{"compound": "LaCeHgO2", "space_group": "I4mm, tetragonal", "method": "r²SCAN", "magnetic moment per formula unit [μB]": 1.29}